CaCdGe (calcium cadmium germanide) (P-62m) by r²SCAN -> net moment per formula unit 0.00 μB